Calculated properties

BLYP predicts that monoclinic K₃GdF₆ in P2₁/c, #14 has a total spin moment of 7.0 μB/formula unit.
r²SCAN predicts that NaHgIn4 in Pmmm has a net magnetic moment per formula unit of 0.00 μB.
r2SCAN-L predicts that tetragonal CaCrO₂ in P4/mmm, #123 (remark: not the ground state) has a magnetic moment of 3.02 μB/formula unit.
HSE12 predicts that orthorhombic LaVO₃ in Imma, #74 has a net moment of 0.00 μB per formula unit.
GGA-PBEsol gives cubic NbV₂ in Fd-3m, #227 a magnetic moment per formula unit of 0.00 μB.
r2SCAN+rVV10 predicts that triclinic Pd(AsF₆)₂ in P-1, #2 has a total spin moment of 0.00 μB per formula unit.
GGA-PBE predicts that hexagonal Fe₂H₃P₃O₉ in P6₃/m, #176 (remark: not the ground state) has a total spin moment of 10.00 μB/formula unit.
r²SCAN gives hexagonal Y₂InN in P6₃/mmc, #194 a net moment of 0.00 μB per formula unit.
r2SCAN+rVV10 predicts that triclinic Cu₂Sn₂O₅ in P-1, #2 (remark: the magnetic order is undecided) has a magnetic moment of 0.30 μB per formula unit.
TPSS predicts that monoclinic Bi₂RuFeO₆ in C2/m, #12 (remark: another spin order may be lower) has a magnetic moment of 4.96 μB per formula unit.
r2SCAN+rVV10 gives trigonal Ti₈In₄BN₃ in P-3m1, #164 a total spin moment of 0.00 μB/formula unit.
HSEsol gives triclinic Ag₈In₈SbTe₇S₇I in P1, #1 a net magnetic moment of 0.00 μB/formula unit.